DFT results

We ran rev-vdW-DF2 on ZrPtS$_3$Se (Cm) and found that its unit-cell volume is 495.8 Å³ and its number of formula units Z is 4.